RbNaNpF6 (P-31c) by r²SCAN+U → total magnetic moment per atom 0.3 μB/atom
Ti3Te2Se2 (C2/m) by r²SCAN → total magnetic moment per atom 0.1 μB/atom
Na3PaTi2S6 (sodium protactinium titanium sulfide) (C2/m) by r²SCAN → total magnetic moment per atom 0.0 μB/atom
CaFe2Si2 (calcium iron silicide) (I4/mmm), (101) surface, 3.6 Å thick layer by HSE06 → total magnetic moment per atom 0.8 μB/atom
SnGeO3 (R-3) by PBEsol → total magnetic moment per atom 0.0 μB/atom
intermetallic V15Cr (Cmmm) by r²SCAN → total magnetic moment per atom 0.0 μB/atom
Mg2PaN3 (magnesium protactinium nitride) (C2/m) by r²SCAN → total magnetic moment per atom 0.0 μB/atom
Sr2RhPtN (strontium rhodium platinum nitride) (P4/mmm) by r²SCAN → total magnetic moment per atom 0.0 μB/atom
MnC18N5H16O4 (P-1), ε_[001] = +4.5%, uniaxial by rVV10 → total magnetic moment per atom 0.1 μB/atom
SrCrF6 (strontium chromium fluoride) (R-3) by MVS → total magnetic moment per atom 0.3 μB/atom
PtCu2P2 (platinum copper phosphide) (I4/mcm) by r²SCAN+rVV10 → total magnetic moment per atom 0.0 μB/atom
Heusler FeCo2Ge (Fm-3m), uniaxially strained by +2.4% along [110], zero transverse strain by PBEsol → total magnetic moment per atom 1.4 μB/atom [measured: unstrained FeCo2Ge (L2_1, Fm-3m): saturation moment per atom 1.43 μB]
Ta3C2 (R-3c) by r²SCAN → total magnetic moment per atom 0.0 μB/atom
intermetallic MnRhCuGa (F-43m) by r²SCAN → total magnetic moment per atom 0.0 μB/atom
MoPt2Co (P4/mmm) by HSE12s → total magnetic moment per atom 0.6 μB/atom
intermetallic CaZrBi (I4/mmm) by r²SCAN+rVV10 → total magnetic moment per atom 0.0 μB/atom
La4CoCu (P21/m) by r²SCAN → total magnetic moment per atom 0.0 μB/atom
Sb2As (P-3m1) by r²SCAN → total magnetic moment per atom 0.0 μB/atom
Mn3GeS7 (P1) by r²SCAN+rVV10 → total magnetic moment per atom 0.0 μB/atom
ZrCuGe (Pnma) by PBEsol → total magnetic moment per atom 0.0 μB/atom
Sr2MnPt4Sb3 (strontium manganese platinum antimonide) (P-4m2) by r²SCAN → total magnetic moment per atom 0.0 μB/atom
intermetallic Nb2CrMn3 (R-3m) by r²SCAN → total magnetic moment per atom 0.8 μB/atom
Li5Fe3Ti2O10 (lithium iron titanium oxide) (P-1) by r²SCAN+U → total magnetic moment per atom 0.0 μB/atom
AgAlSi2As4 (I-4) by HSE06+D3 → total magnetic moment per atom 0.0 μB/atom